With r²SCAN, we obtain for Sr2SbI in #166 a total spin moment of 0.00 μB/formula unit.

Calculations on CaNi5 in #186 with r²SCAN yield a total spin moment of 2.60 μB/formula unit.